Simulation summary

formula  symmetry  experimental value  theory  remark  result
tetragonal AlGaAg₂Te₄  I4̄  -  r2SCAN and r2SCAN+rVV10  -  high-frequency dielectric constant ε∞ 8.68; ε0 − ε∞ 1.97; index of refraction (n) 2.95; birefringence δ 0.005; below-gap reflectance 0.243; electronic polarisability 41.5 Å³ per formula unit
rhombohedral Ca₃GeN₃  R3̄  -  r2SCAN  -  high-frequency dielectric constant ε∞ 5.89; ε0 − ε∞ 7.88; index of refraction (n) 2.43; birefringence δ 0.254; below-gap reflectance 0.173; electronic polarisability 16.7 Å³ per formula unit
monoclinic Ga₄SiO₈  C2/m  -  HSE06  -  high-frequency dielectric constant ε∞ 3.34; index of refraction (n) 1.83; birefringence δ 0.068; below-gap reflectance 0.086; electronic polarisability 14.2 Å³ per formula unit
rhombohedral Ga₇S₁₀  R32  -  HSE06  -  high-frequency dielectric constant ε∞ 5.04; index of refraction (n) 2.24; birefringence δ 0.094; below-gap reflectance 0.147; electronic polarisability 52.7 Å³ per formula unit
KLuW2O8  C2/c  refractive index 2.03 (monoclinic I2/c, at 1000 nm, middle principal value)  r2SCAN  -  high-frequency dielectric constant ε∞ 4.14; ε0 − ε∞ 8.83; index of refraction (n) 2.03; birefringence δ 0.084; below-gap reflectance 0.116; electronic polarisability 18.8 Å³ per formula unit
monoclinic BeGeAsP  Cc  -  HSE06  -  high-frequency dielectric constant ε∞ 9.85; index of refraction (n) 3.14; birefringence δ 0.054; below-gap reflectance 0.267; electronic polarisability 13.2 Å³ per formula unit
monoclinic CdBiO₂Cl  P2₁/m  -  HSE06  -  high-frequency dielectric constant ε∞ 4.27; index of refraction (n) 2.07; birefringence δ 0.114; below-gap reflectance 0.121; electronic polarisability 11.5 Å³ per formula unit
monoclinic Zr₃Ca₂O₈  C2/m  -  r2SCAN  -  high-frequency dielectric constant ε∞ 3.73; ε0 − ε∞ 12.6; index of refraction (n) 1.93; birefringence δ 0.212; below-gap reflectance 0.101; electronic polarisability 21.1 Å³ per formula unit
orthorhombic VAl₂O₅  Cmcm  -  HSE06  -  high-frequency dielectric constant ε∞ 3.91; index of refraction (n) 1.98; birefringence δ 0.115; below-gap reflectance 0.108; electronic polarisability 9.45 Å³ per formula unit
orthorhombic PbBaGeO₄  P2₁2₁2₁  -  HSE06  -  high-frequency dielectric constant ε∞ 3.70; index of refraction (n) 1.92; birefringence δ 0.028; below-gap reflectance 0.100; electronic polarisability 13.8 Å³ per formula unit
monoclinic Eu₂CN₂Cl₂  C2/m  -  HSE06  -  high-frequency dielectric constant ε∞ 3.39; index of refraction (n) 1.84; birefringence δ 0.230; below-gap reflectance 0.088; electronic polarisability 15.2 Å³ per formula unit
hexagonal thallium(I) orthophosphate  P6₃  -  r2SCAN  -  high-frequency dielectric constant ε∞ 4.26; ε0 − ε∞ 8.67; index of refraction (n) 2.06; birefringence δ 0.056; below-gap reflectance 0.121; electronic polarisability 19.9 Å³ per formula unit
V₂Tm₂O₇ pyrochlore  -  -  HSE06  -  high-frequency dielectric constant ε∞ 5.49; index of refraction (n) 2.34; birefringence δ 0.000; below-gap reflectance 0.161; electronic polarisability 17.4 Å³ per formula unit
rhombohedral Eu₂BN₂Br  R3̄m  -  HSE06  -  high-frequency dielectric constant ε∞ 4.05; index of refraction (n) 2.01; birefringence δ 0.063; below-gap reflectance 0.113; electronic polarisability 15.0 Å³ per formula unit
rhombohedral K₃CO₃F  R3̄c  -  HSE06  -  high-frequency dielectric constant ε∞ 2.15; index of refraction (n) 1.47; birefringence δ 0.084; below-gap reflectance 0.036; electronic polarisability 8.48 Å³ per formula unit
triclinic VSc₂MgO₆  P1  -  HSE06  -  high-frequency dielectric constant ε∞ 4.30; index of refraction (n) 2.07; birefringence δ 0.097; below-gap reflectance 0.122; electronic polarisability 13.5 Å³ per formula unit
rhombohedral AlCuP₂Se₆  R3  -  r2SCAN and r2SCAN+rVV10  -  high-frequency dielectric constant ε∞ 7.94; ε0 − ε∞ 2.46; index of refraction (n) 2.82; birefringence δ 0.829; below-gap reflectance 0.227; electronic polarisability 38.3 Å³ per formula unit
GeTeSe  P1  -  r2SCAN and r2SCAN+rVV10  -  high-frequency dielectric constant ε∞ 10.2; ε0 − ε∞ 3.20; index of refraction (n) 3.20; birefringence δ 0.535; below-gap reflectance 0.274; electronic polarisability 16.7 Å³ per formula unit
LaYO2(O2)  Cm  -  r2SCAN0  -  high-frequency dielectric constant ε∞ 3.61; min ω_opt(Γ) 121 1/cm; max. Gamma-point phonon frequency (incl. LO/TO splitting) 962 1/cm
MgScGaO4  Imma  -  r2SCAN  -  high-frequency dielectric constant ε∞ 3.72; ε0 − ε∞ 7.92; index of refraction (n) 1.93; birefringence δ 0.031; below-gap reflectance 0.101; electronic polarisability 8.66 Å³ per formula unit
monoclinic MoSrF₇  P2₁  -  HSE06  -  high-frequency dielectric constant ε∞ 2.50; index of refraction (n) 1.58; birefringence δ 0.038; below-gap reflectance 0.051; electronic polarisability 9.26 Å³ per formula unit
monoclinic AgO₄F  C2/m  -  r2SCAN+rVV10 and HSE06  -  high-frequency dielectric constant ε∞ 2.89; ε0 − ε∞ 1.10; index of refraction (n) 1.70; birefringence δ 0.219; below-gap reflectance 0.067; electronic polarisability 7.64 Å³ per formula unit
hexagonal PrP₃O₉·3H₂O  P6̄  -  r2SCAN  -  high-frequency dielectric constant ε∞ 2.52; ε0 − ε∞ 3.63; index of refraction (n) 1.59; birefringence δ 0.050; below-gap reflectance 0.052; electronic polarisability 19.0 Å³ per formula unit
orthorhombic InGd₃O₆  Cmc2₁  -  r2SCAN and HSE06  -  high-frequency dielectric constant ε∞ 4.01; ε0 − ε∞ 11.7; index of refraction (n) 2.00; birefringence δ 0.070; below-gap reflectance 0.111; electronic polarisability 17.2 Å³ per formula unit
rhombohedral In₂CaP₂  R3̄m  -  HSE06  -  high-frequency dielectric constant ε∞ 9.70; index of refraction (n) 3.12; birefringence δ 0.117; below-gap reflectance 0.264; electronic polarisability 21.8 Å³ per formula unit
normal spinel manganese gallium oxide  -  -  PBEsol+U  -  high-frequency dielectric constant ε∞ 4.27; ε0 − ε∞ 6.85; index of refraction (n) 2.07; birefringence δ 0.000; below-gap reflectance 0.121; electronic polarisability 9.44 Å³ per formula unit
monoclinic Ba₂Sb₂O₂Se₃  C2/m  -  r2SCAN and r2SCAN+rVV10  has imaginary modes  high-frequency dielectric constant ε∞ 9.05; index of refraction (n) 3.01; birefringence δ 1.413; below-gap reflectance 0.251; electronic polarisability 40.2 Å³ per formula unit; highest polar longitudinal optical phonon frequency 636 1/cm
ilmenite-type silver metaantimonate  -  -  r2SCAN  -  high-frequency dielectric constant ε∞ 4.41; ε0 − ε∞ 5.93; index of refraction (n) 2.10; birefringence δ 0.043; below-gap reflectance 0.126; electronic polarisability 8.78 Å³ per formula unit
cubic calcium indium oxide  Fd3̄m  -  r2SCANh  -  high-frequency dielectric constant ε∞ 3.54; min ω_opt(Γ) 96 1/cm; max. Gamma-point phonon frequency (incl. LO/TO splitting) 609 1/cm
tetragonal MoHfO₄  I4₁/amd  -  HSE06  -  high-frequency dielectric constant ε∞ 5.61; index of refraction (n) 2.37; birefringence δ 0.029; below-gap reflectance 0.165; electronic polarisability 9.05 Å³ per formula unit
orthorhombic ZnYCsTe₃  Cmcm  -  r2SCAN and r2SCAN+rVV10  -  high-frequency dielectric constant ε∞ 6.07; ε0 − ε∞ 5.13; index of refraction (n) 2.46; birefringence δ 0.408; below-gap reflectance 0.178; electronic polarisability 32.0 Å³ per formula unit
rhombohedral lutetium carbodiimide  R3̄c  -  HSE06  -  high-frequency dielectric constant ε∞ 3.46; index of refraction (n) 1.86; birefringence δ 0.530; below-gap reflectance 0.091; electronic polarisability 18.0 Å³ per formula unit